Calculated properties

VPtSSe3 in Pm was studied in r2SCAN meta-GGA (remark: another spin order may be lower), where its net moment per formula unit equals 1.00 μB. Within r2SCAN meta-GGA, Ti3Co4Cu in R-3m is found to have a net moment per formula unit of 0.00 μB. K4CuAs2 in R-3m was studied in LAK, where its net moment per formula unit equals 1.01 μB. La2Te5 in Cmcm was studied in r2SCAN+D4, where its net moment per formula unit equals 0.00 μB. VCo4Be3 in P4/mmm was studied in r2SCAN meta-GGA, where its net moment per formula unit equals 0.00 μB. CdZnSe2 in P-4m2 was studied in r2SCAN+rVV10, where its net moment per formula unit equals 0.00 μB. Within r2SCAN meta-GGA, trippkeite CuAs2O4 is found to have a net moment per formula unit of 1.00 μB. Within r2SCAN meta-GGA, La4Rh3Si in Pmm2 is found to have a net moment per formula unit of 0.00 μB. Cu2IBr in I-42d was studied in r2SCAN meta-GGA, where its net moment per formula unit equals 0.00 μB. Within r2SCANh, BiInO3 in Pnma is found to have a net moment per formula unit of 0.00 μB. Within r2SCAN meta-GGA, RbIrF6 in R-3m is found to have a net moment per formula unit of 0.00 μB. Within HSE06 hybrid DFT, CoPtNiAl in R3m (remark: another spin order may be lower) is found to have a net moment per formula unit of 2.60 μB.